[r2SCAN+rVV10 with HSE06 band edges] C2/m Pt3Si(10-1) on Pnnm FeAs2(010) (remark: this method failed a lab check: a barrier's change between two metals on one substrate): electron injection barrier = 0.368 eV, hole injection barrier = 0.955 eV
[r2SCAN with spin–orbit coupling] CuLaMg2Se4 (Cmcm): valence-band spin splitting = 0.00 meV, valence-band spin-splitting strength α_v = 0.00 eV Å, SOC-induced conduction-band spin splitting = 0.00 meV, linear spin-splitting coefficient of the conduction band = 0.00 eV Å
[r2SCAN+U] CuFeAlO4 (P21), at 300 K: frequency at 50% cumulative lattice thermal conductivity = 66 cm-1, frequency at 90% cumulative lattice thermal conductivity = 129 cm-1
[MVS] Sn5SeTe4 (R-3m): calculated minimum direct band gap = 0.188 eV
[r2SCAN with spin–orbit coupling] K4SrU3O12 (Im-3m), electrons (remark: The undoped crystal's own electrons and holes change the coefficient by 10 μV/K or more up to 10¹⁸ per cm³ at 900 K, and the second set's often at heavier doping and lower temperature too. Those values hang on the gap, and on giving electrons and holes the same relaxation time. r2SCAN usually makes a gap too narrow; The electrons are so heavy that they may hop rather than move in bands, which the calculation assumes): thermopower S with 1e+18 carriers/cm³ at 300 K = -767 uV/K, thermopower S with 1e+19 carriers/cm³ at 300 K = -568 uV/K, thermopower S with 1e+20 carriers/cm³ at 300 K = -370 uV/K, thermopower S with 1e+21 carriers/cm³ at 300 K = -175 uV/K
[HSE06 with spin–orbit coupling] arsenic trisulfide (As2S3) (C2/m), holes: maximum power factor divided by relaxation time at 300 K = 20 ×10¹⁰ W/(m K² s), maximum power factor divided by relaxation time at 600 K = 36 ×10¹⁰ W/(m K² s), maximum power factor divided by relaxation time at 900 K = 46 ×10¹⁰ W/(m K² s)
[DFT-r2SCAN] Ti3Nb2B6 (Cmmm): heat of formation = -0.95 eV per atom
[r2SCAN+U] AgCl6MoNa (P-31c): μ_Mo = 1.48 μ_B
[r2SCAN+U] FeKMo2O8 (C2/c): G-modulus = 13.0 GPa, Young's modulus (Y) = 33.7 GPa, Poisson's ratio = 0.30, D_calc = 3.47 g/cm³, inverse volume compressibility = 19.9 GPa, universal elastic anisotropy index = 8.0; vs measured: FeKMo2O8 (P-3c1): density 3.36 g/cm³ (directly measured density)
[r2SCAN+rVV10] I4PbRa (C2/m): heat of formation = -1.31 eV per atom
[DFT-r2SCAN] SmCoGa4 (Cmcm): real part of the dielectric constant at a wavelength of 633 nm = 3.3, dielectric loss factor ε″ at 633 nm wavelength = 24
[r2SCAN+rVV10] Cl6RbTa (R-3m): binding energy per atom relative to free atoms (SOC included) = 3.92 eV per atom
[DFT-r2SCAN] Ac(NO3)2Br (C2/c): principal EFG component V_zz at the Ac site = 25.9 ×10²¹ V/m², actinium electric field gradient (EFG) asymmetry parameter = 0.47, principal EFG component V_zz at the N site = -1.14 ×10²¹ V/m², nitrogen electric field gradient (EFG) asymmetry parameter = 0.68, magnitude of e²qQ/h at the N site = 0.563 MHz, highest N NQR frequency = 0.518 MHz
[r2SCAN+rVV10] Br2I4In2Np (C2/m): hole effective mass at 3° from the c* axis = 1.1 m0, b-axis hole mass m_h,b = 1.2 m0, hole effective mass at 3° from the a axis = 1.7 m0
[DFT-r2SCAN] chalcopyrite silver gallium selenide, Mo-for-Ga substitution (Mo(Ga)), 1 in 10: a = 6.004 Å, unit-cell edge length c = 11.09 Å, mean dopant-site bond length (CN = 4) = 2.434 Å, volume change per atom = 0.488 %
[DFT-r2SCAN] Cd6Se5Te3Zn2 (P3m1): electron effective mass m* = 0.10 m0
[revPBE0+SOC] Ga2In2S2SeTe (Cm) (remark: doubtful: it includes the strain energy of another functional's geometry): alloy formation enthalpy from the Cm parent compounds Ga4TeSeS2 and In4TeSeS2 = 10.54 meV atom⁻¹
[r2SCAN with HSE06 band edges] Ba2Sc2(B2O5)(BO3)2 (C2/c), B vacancy, site 8f at 0.05 0.33 0.91: (-1/-3) transition level above the valence band = 2.75 eV, (-1/-3) transition level below the conduction band = 2.57 eV
[DFT-HSE06] BaHf2O6Sr (I-42m): calculated E_gap = 5.50 eV
[DFT-r2SCAN] Fe4Ti3Zr (P4/mmm): volume per atom = 14.4 A^3/atom
[DFT-HSE06] CuScSrTe3 (Cmcm): calculated smallest direct gap = 1.22 eV, calculated energy gap including spin-orbit interaction = 0.66 eV, calculated lowest direct energy gap with spin–orbit effects = 0.99 eV
[DFT-r2SCAN] Mg8Pd2Zn (100) surface (C2/m), a half-occupied layer of Zn termination above Mg: tensile surface stress τ averaged over in-plane directions = 0.2 N/m
[r2SCAN+U] Li3TiF6 (C2/c): incompressibility = 53 GPa
[DFT-r2SCAN] Be2Si2AsP3 (C2): principal EFG component V_zz at the As site = -16.7 ×10²¹ V/m², arsenic electric field gradient (EFG) asymmetry parameter = 0.71, magnitude of e²qQ/h at the As site = 126 MHz, highest As NQR frequency = 67.9 MHz
[r2SCAN+rVV10] CrK2NpTe4 (P2/m): resistivity–mean free path product along the worst axis = 331 ×10⁻¹⁶ Ω m², spin polarization of the current = 100 %
[r2SCAN+U] FO5V3 (Pc): hole effective density of states (Nv) at 300 K = 9.8e+20 per cm³, VB1–VB2 splitting in the spin channel of the VBM = 0.00 eV, separation of the valence-band edges of the two spin channels = 1.61 eV
[DFT-r2SCAN] F5Rb2Ti (010) surface (Immm), 12.6 Å film: workfunction = 2.41 eV
[DFT-r2SCAN] Al2Pd2Pt3 (C2/m): elastic constant C11 = 201 GPa, elastic constant C12 = 172 GPa, elastic constant C13 = 117 GPa, elastic constant C22 = 256 GPa, elastic constant C23 = 157 GPa, elastic constant C33 = 264 GPa
[r2SCAN+U] TlMo3O8 (C2/m): calculated smallest direct gap = 2.51 eV, calculated energy gap including spin-orbit interaction = 2.43 eV
[r2SCAN+rVV10] Ir(111) on top of rock salt-type LiCl(001): interface distance d_int = 2.66 Å
[DFT-r2SCAN] beta-calcium tetraborate, at 300 K: median mean free path Λ of thermal energy carriers = 12 nm, median heat-carrier speed = 3.8 km s⁻¹, median τ_ph (heat carriers) = 3.7 ps
[DFT-HSE06] I-42d ZnGeAs2(100) on F-43m CuBr(100), fit 2 (remark: not checked against measurements): valence band step from CuBr to ZnGeAs2 = -0.16 eV, conduction band step from CuBr to ZnGeAs2 = -1.29 eV